Q: What does DFT-PBEsol give for RuCuZn2 (space group Pm-3m, #221)?
A: The unit cell volume (16 atoms) is 205.1 Å³.

Task: estimate the DFT-r2SCAN result for MgAg3Ga (space group P21/c, #14).
Answer: unit cell volume (Z = 4) 345.8 Å³

Task: estimate the PET-OMat-S+D3(BJ) (machine-learned potential) result for WSSe (space group R3m).
Answer: volume of the conventional unit cell (hexagonal axes, Z = 3) 168.1 Å³

Task: estimate the DFT-r2SCAN result for CsAsF6 (space group R-3m, #166).
Answer: cell volume V (hexagonal axes) 420.7 Å³ and number of atoms in the cell 24

Task: estimate the DFT-PBE result for Pb2NI (space group R-3m, #166).
Answer: cell volume V (hexagonal axes) 320.1 Å³ and number of formula units Z 3

Q: What does DFT-PBE give for ordered Ga0.5Al0.5P0.5Sb0.5 (space group R3m, #160)?
A: The cell volume (hexagonal axes) is 305.7 Å³ and the number of atoms in the cell is 12.

Task: estimate the PET-OMat-S (machine-learned potential) result for InCuGa2Te4 (space group I-42m).
Answer: volume of the conventional unit cell 530.2 Å³ and number of atoms in the cell 16

Q: What does r2SCAN+U give for Li3Ni4SbO8 (space group C2/m)?
A: The cell volume V (Z = 2) is 299.8 Å³.

Q: What does r2SCAN+rVV10 give for thortveitite-type Sc2Si2O7?
A: The unit-cell volume (22 atoms) is 251.2 Å³.

Task: estimate the DFT-PBE result for Co2SSb2O (space group Pm).
Answer: volume of the unit cell (6 atoms) 95.95 Å³

Q: What does SevenNet-0 (machine-learned potential) give for MgMn3Te4 (space group P-4m2, #115)?
A: The unit-cell volume (8 atoms) is 262.9 Å³.

Q: What does DFT-r2SCAN give for SrC2N2Se2 (space group C2/c, #15)?
A: The conventional cell volume (Z = 4) is 584.6 Å³.

Task: estimate the r2SCAN+D3(BJ)-ATM result for NiAs-type NbS.
Answer: cell volume 61.80 Å³ and number of atoms in the cell 4

Task: estimate the r2SCAN+U result for NiFe2TiO6 (space group R3).
Answer: cell volume (hexagonal axes) 304.2 Å³ and number of atoms in the cell 30

Q: What does DFT (LDA) give for Cu3Zn2Sb (space group P-3m1)?
A: The unit cell volume (6 atoms) is 85.97 Å³ and the volume per atom is 14.33 Å³.

Task: estimate the SevenNet-0 (machine-learned potential) result for LuY2FeCo8 (space group R3m, #160).
Answer: cell volume (hexagonal axes, Z = 3) 518.6 Å³

Task: estimate the revM06 result for Al2S2Se (space group I41md, #109).
Answer: unit cell volume 477.9 Å³ and number of atoms in the cell 20

Q: What does r2SCAN+rVV10 give for ZrVP (space group Pnma)?
A: The cell volume (Z = 4) is 182.2 Å³.

Q: What does DFT-PBE give for KMo3Se3 (space group P63/m)?
A: The unit cell volume is 336.6 Å³, the number of formula units Z is 2 and the volume per atom is 24.04 Å³.

Task: estimate the DFT-r2SCAN result for Nb4Pt5Ge5 (space group I-4, #82).
Answer: unit-cell volume (28 atoms) 540.7 Å³

Q: What does DFT-r2SCAN give for ScNi3Al9 (space group R32, #155)?
A: The unit cell volume (hexagonal axes) is 1204 Å³, the number of formula units Z is 6 and the volume per atom is 15.44 Å³.

Q: What does DFT-PBE give for RhPtPb4 (space group Cmme)?
A: The unit cell volume is 569.1 Å³ and the number of atoms in the cell is 24.

Task: estimate the TM result for BeHg3S4 (space group P-43m).
Answer: unit cell volume (8 atoms) 178.4 Å³

Task: estimate the r2SCAN+rVV10 result for ScHfSb (space group Cmcm, #63).
Answer: unit cell volume 566.4 Å³ and number of formula units Z 8